Formula; Symmetry; Functional; Remark; Result
ordered Cs₀.₅Rb₀.₅AuF₄; Imm2, #44; PBEsol; -; "unit-cell volume 439.8 Å³; number of atoms in the cell 24"
HfTiO4; Pmmn; PET-OMat-S (machine-learned potential); -; "unit-cell volume 128.8 Å³; number of atoms in the cell 12"
ordered NaSn₀.₅Ge₀.₅I₃; R3, #146; HISS; doubtful: this method may have relaxed the cell to another structure than the given one; "unit-cell volume (hexagonal axes, 30 atoms) 1235 Å³; volume per atom 41.15 Å³"
CsScO2; P4/nmm; PBEsol; -; "unit-cell volume (8 atoms) 150.8 Å³; volume per atom 18.85 Å³"
Cs₂PbZn₂Se₃S; Cm, #8; r²SCAN+rVV10; -; unit-cell volume (18 atoms) 528.1 Å³
BaAg₄Ga₂; Cmmm, #65; r²SCAN; -; "unit-cell volume 304.4 Å³; number of formula units Z 2; volume per atom 21.74 Å³"
monoclinic gallium(III) sulfide; -; PET-OMat-S+D3(BJ) (machine-learned potential); -; "unit-cell volume 426.6 Å³; number of formula units Z 4"
Ag₂AlGaSe₄; I-4, #82; r²SCAN; -; "unit-cell volume 395.3 Å³; number of formula units Z 2"